First-principles data

WSnS₄ (P6̄m2) | rev-vdW-DF2 | cell volume (6 atoms) 121.0 Å³ | volume per atom 20.17 Å³
HgTeWO₆ (P4̄2₁m) | rev-vdW-DF2 | cell volume (18 atoms) 260.3 Å³ | volume per atom 14.46 Å³
CdMg₄O₅ (Immm) | DFT-LDA | cell volume (20 atoms) 197.1 Å³ | volume per atom 9.855 Å³
PdCuAuIn (Pmmm) | DFT (r2SCAN) | cell volume (4 atoms) 64.27 Å³ | volume per atom 16.07 Å³
Zn₃Au (R3̄m) | DFT (PBE) | cell volume (hexagonal axes) 191.4 Å³ | number of formula units Z 3 | volume per atom 15.95 Å³
Rh₂BaSi₂ (I4/mmm) | DFT (PBE) | cell volume 207.0 Å³ | number of atoms in the cell 10
TiZnSb (P4/nmm) | DFT-LDA | cell volume 108.6 Å³ | number of formula units Z 2
GaScIn2N4 (I-4m2) | vdW-DF3-opt1 | cell volume (16 atoms) 185.6 Å³